Computed values

tetragonal Pd2NiGa in P4/mmm, No. 123; MS-B86bl; unit-cell volume: 53.84 Å³; number of formula units Z: 1